Computed values

formula; symmetry; method; absorption cross section per unit volume of a small sphere in water from 400 to 700 nm [μm²/μm³]; absorption cross section per unit volume of a small sphere in water from 700 to 1350 nm [μm²/μm³]
Ba₃Mg₂Au₄In₂; P3̄m1, no. 164; DFT (r2SCAN); 37; 6.3
Mg₂ZnGa₈; P4/mmm, no. 123; DFT (r2SCAN); 4.4; 1.3
Y3Ir2Cu2Si4; Immm; DFT (r2SCAN); 18; 7.4
AgHf4N3; R-3m; DFT (r2SCAN); 22; 4.1
Ni5ZnB2; Immm; DFT (r2SCAN); 18; 4.6
TiTa₄Nb; P3̄m1, no. 164; DFT (r2SCAN); 18; 3.4
LaPd2GaGe; P4/nmm; DFT (r2SCAN); 27; 6.5
CaIrPd; Imma, no. 74; DFT (r2SCAN); 17; 3.8
Sc₃PtAg₂; Cmmm, no. 65; DFT (r2SCAN); 29; 8.3
3R-niobium diselenide; -; r²SCAN+rVV10; 6.9; 2.9
Sc4Ru2CuAl; R-3m; DFT (r2SCAN); 15; 8.3
Pr₃Ag₄Sn₄; Immm, no. 71; DFT (r2SCAN); 12; 4.9
TmNi₄B; P6/mmm, no. 191; DFT (r2SCAN); 16; 4.5
Nd₇Pt₃; P6₃mc, no. 186; DFT (r2SCAN); 23; 5.0
SrMg₂CrH₈; P3̄m1, no. 164; DFT (r2SCAN); 3.0; 7.8
BaRuGaP; P4/nmm, no. 129; DFT (r2SCAN); 25; 6.5